Calculated properties

Within r2SCAN, Zr₃O₃N₂ in Cm is found to have an electron Frohlich coupling of 1.97, an electron polaron binding of 172 meV, an electron polaron mass of 1.6 m_e, a hole Frohlich coupling of 3.01, a hole polaron binding of 265 meV and a mean longitudinal polar phonon of 85 meV.
Within r2SCAN, RbCaH3 in Pm-3m is found to have an electron Frohlich coupling of 2.29, an electron polaron binding of 198 meV, an electron polaron mass of 0.82 m_e, a hole Frohlich coupling of 4.88, a hole polaron binding of 440 meV and a hole polaron mass of 11 m_e.
GeO in Pmn21 was studied in r²SCAN+rVV10 and r²SCAN, where its electron Frohlich coupling equals 0.700, its electron polaron binding equals 48 meV, its electron polaron mass equals 0.46 m_e, its hole Frohlich coupling equals 0.754, its hole polaron binding equals 52 meV and its hole polaron mass equals 0.54 m_e.
MgZr(BO3)2 in R-3 was studied in r2SCAN, where its electron Frohlich coupling equals 5.31, its electron polaron binding equals 444 meV, its hole Frohlich coupling equals 5.06, its hole polaron binding equals 424 meV and its mean longitudinal polar phonon equals 78 meV.
MgSb2O6 in P42/mnm was studied in r2SCAN, where its electron Frohlich coupling equals 1.20, its electron polaron binding equals 95 meV, its electron polaron mass equals 0.38 m_e, its hole Frohlich coupling equals 2.70, its hole polaron binding equals 220 meV and its hole polaron mass equals 2.7 m_e.
Within r2SCAN, CaLa2HfO6 in R3 is found to have an electron Frohlich coupling of 3.33, an electron polaron binding of 230 meV, a hole Frohlich coupling of 5.14, a hole polaron binding of 359 meV and a mean longitudinal polar phonon of 65 meV.
Within r2SCAN, Nb₂TiZnO₈ in P2 is found to have an electron Frohlich coupling of 5.23, an electron polaron binding of 420 meV and a mean longitudinal polar phonon of 76 meV.
Within r²SCAN+rVV10 and r²SCAN, beta-germanium(IV) sulfide in P2₁/c is found to have an electron Frohlich coupling of 1.14, an electron polaron binding of 40 meV and a mean longitudinal polar phonon of 35 meV.
AgGaTe₂ (silver gallium telluride) in P2₁/c was studied in r²SCAN+rVV10 and r²SCAN, where its electron Frohlich coupling equals 0.170, its electron polaron binding equals 3.1 meV, its electron polaron mass equals 0.10 m_e and its mean longitudinal polar phonon equals 18 meV.
Within r2SCAN, β-aluminium fluoride is found to have an electron Frohlich coupling of 3.19, an electron polaron binding of 266 meV, an electron polaron mass of 1.2 m_e, a hole Frohlich coupling of 9.47 and a mean longitudinal polar phonon of 80 meV.
NbLuSr₂O₆ in P2₁/c was studied in r2SCAN, where its electron Frohlich coupling equals 2.76, its electron polaron binding equals 202 meV and its mean longitudinal polar phonon equals 71 meV.
DyLiO₂ in P2₁/c was studied in r2SCAN, where its electron Frohlich coupling equals 1.93, its electron polaron binding equals 141 meV, its electron polaron mass equals 0.68 m_e and its mean longitudinal polar phonon equals 71 meV.
Within r2SCAN, PbSO3 in P21/m is found to have an electron Frohlich coupling of 3.74, an electron polaron binding of 142 meV, an electron polaron mass of 1.9 m_e, a hole Frohlich coupling of 6.74 and a mean longitudinal polar phonon of 36 meV.
Within r2SCAN, KZn(CO3)F in P-6c2 is found to have an electron Frohlich coupling of 3.42, an electron polaron binding of 174 meV, an electron polaron mass of 1.2 m_e, a hole Frohlich coupling of 9.23 and a mean longitudinal polar phonon of 49 meV.
silicon clathrate VIII was studied in r2SCAN, where its electron Frohlich coupling equals 0.010, its electron polaron binding equals 0.49 meV, its electron polaron mass equals 1.0 m_e, its hole Frohlich coupling equals 0.008, its hole polaron binding equals 0.37 meV and its hole polaron mass equals 0.43 m_e.
Within r2SCAN, Cs₂B₁₂H₁₂ (cesium dodecahydro-closo-dodecaborate) in Fm3̄ is found to have an electron Frohlich coupling of 3.24, an electron polaron binding of 56 meV, an electron polaron mass of 1.1 m_e and a mean longitudinal polar phonon of 17 meV.